Calculated properties

## NaH4F5 [I4_1/a, No. 88]
r2SCAN results
in-plane electron effective mass m*ab: 0.63 m₀
electron effective mass along c: 0.64 m₀

## NaLiMoO4 [Cmcm, No. 63]
r2SCAN results
electron effective mass along the a axis: 6.4 m₀
electron effective mass along c: 8.3 m₀
electron effective mass along b: 10 m₀

## matlockite-type NdOCl
r2SCAN results
in-plane electron effective mass m*ab: 0.46 m₀
electron effective mass along c: 0.71 m₀

## Ag2CdMnBr6 [R3, No. 146]
r2SCAN+U+rVV10 results
in-plane electron effective mass m*ab: 0.26 m₀
electron effective mass along c: 0.27 m₀

## Tl4WF7 [C2/m, No. 12]
r2SCAN+U results
me* (14° from [001]): 0.61 m₀
electron effective mass along b: 0.66 m₀
mn* at 14° to the bc-plane normal: 1.9 m₀

## Tl2VCl3F [Immm]
r2SCAN+U+rVV10 results
electron effective mass along the a axis: 0.24 m₀
electron effective mass along b: 0.36 m₀
electron effective mass along c: 38 m₀

## C30H22Cl2N2O4Pt [P-1]
r2SCAN+rVV10 results
electron mass 14° off the [1−10] direction: 3.6 m₀
electron mass 16° off the [01−1] direction: 4.5 m₀
electron mass 16° off the [111] direction: 20 m₀

## KIn(SO4)2 [C2/m, No. 12]
r2SCAN results
electron effective mass along b: 0.48 m₀
me* at 4° from a: 0.91 m₀
me* at 4° from the ab-plane normal: 1.4 m₀

## UO2F2 [R-3m, No. 166]
r2SCAN+rVV10 results
in-plane electron effective mass m*ab: 33 m₀

## SrGdAuSe3 [Cmcm, No. 63]
r2SCAN+rVV10 results
electron effective mass along the a axis: 0.36 m₀
electron effective mass along b: 1.0 m₀
electron effective mass along c: 3.8 m₀

## ordered Ba0.5Ca0.5BeBO3F [P-3c1, No. 165]
r2SCAN results
in-plane electron effective mass m*ab: 0.62 m₀
electron effective mass along c: 0.53 m₀

## Pb2VOF6 [C2/c, No. 15]
r2SCAN+U results
me* at 13° from the ab-plane normal: 5.4 m₀
electron effective mass along b: 11 m₀
me* at 13° from a: 12 m₀

## C-type AlP3O9 [Cc]
r2SCAN results
electron effective mass along b: 0.52 m₀
electron effective mass along the a axis: 0.53 m₀
me* (⊥ ab): 0.54 m₀

## ZnScInF6 [P312, No. 149]
r2SCAN results
in-plane electron effective mass m*ab: 0.74 m₀
electron effective mass along c: 0.69 m₀

## Na2Mo2O7 [Cmce, No. 64]
r2SCAN results
electron effective mass along the a axis: 0.76 m₀

## KAgScCl5 [C2/c, No. 15]
r2SCAN+rVV10 results
me* at 4° from the ab-plane normal: 1.1 m₀
electron effective mass along b: 3.6 m₀
me* at 4° from a: 3.7 m₀

## Tl3Re2NBr10 [I4/mmm, No. 139]
r2SCAN+rVV10 results
in-plane electron effective mass m*ab: 5.6 m₀
electron effective mass along c: 2.2 m₀

## Li2AlCrO4 [P2/m, No. 10]
r2SCAN+U results
electron effective mass along b: 1.8 m₀
me* at 4° from a: 4.4 m₀

## ordered Sr0.5Ca0.5SnTe2 [P2/m, No. 10]
r2SCAN+rVV10 results
me* at 2° from a: 0.20 m₀
electron effective mass along b: 0.23 m₀
me* at 2° from the ab-plane normal: 1.5 m₀

## ZrH2Po [R3m, No. 160]
r2SCAN results
in-plane electron effective mass m*ab: 0.33 m₀
electron effective mass along c: 0.36 m₀

## CsKPdF6 [P3m1, No. 156]
r2SCAN results
in-plane electron effective mass m*ab: 6.0 m₀

## BaSrGdNbO6 [P-1, No. 2]
r2SCAN results
electron mass 3° off the [110] direction: 0.56 m₀
me* (3° from [001]): 0.84 m₀
electron effective mass along [1−10]: 2.2 m₀

## K2PbCdO4 [P2/m, No. 10]
r2SCAN results
me* at 14° from a: 0.35 m₀
electron effective mass along b: 0.36 m₀
me* at 14° from the ab-plane normal: 0.47 m₀

## NaPbF5 [C2/c, No. 15]
r2SCAN results
electron effective mass along c: 0.83 m₀
electron effective mass along b: 0.93 m₀
conduction-band effective mass along the bc-plane normal: 1.1 m₀

## Cu2FeGaO4 [P-3m1, No. 164]
r2SCAN+U results
in-plane electron effective mass m*ab: 2.1 m₀

## RbTlPbF4 [I4mm]
r2SCAN results
in-plane electron effective mass m*ab: 0.52 m₀
electron effective mass along c: 3.8 m₀

## K2Ca3Si3O10 [P-1]
r2SCAN results
electron mass 8° off the [110] direction: 0.51 m₀
electron mass 27° off the [1−10] direction: 0.52 m₀
me* (10° from [001]): 0.57 m₀

## C9H13NO6S [P2_1, No. 4]
r2SCAN+rVV10 results
electron effective mass along b: 9.5 m₀
mn* at 4° to the bc-plane normal: 26 m₀

## MgSb [Pbca, No. 61]
r2SCAN+rVV10 results
electron effective mass along b: 0.30 m₀
electron effective mass along the a axis: 0.31 m₀
electron effective mass along c: 0.67 m₀

## Sr3S2I2 [C2/m, No. 12]
r2SCAN+rVV10 results
electron effective mass along b: 0.36 m₀
me* at 16° from a: 0.50 m₀
me* at 16° from the ab-plane normal: 2.2 m₀

## C11H8IN3O2 [P-1, No. 2]
r2SCAN+rVV10 results
mn* at 29° to the bc-plane normal: 4.4 m₀
me* (12° from [001]): 8.6 m₀
electron mass 14° off the [1−10] direction: 11 m₀

## Tl2CuHgI6 [C2/m, No. 12]
r2SCAN+rVV10 results
electron effective mass along b: 0.67 m₀
electron mass 7° off the [10−1] direction: 6.5 m₀
electron mass 16° off the [101] direction: 16 m₀